Calculated properties

GaTaO₄ (P1, #1); HSE; relative energy E_rel (reference: P2/c ordering): 40.80 meV/atom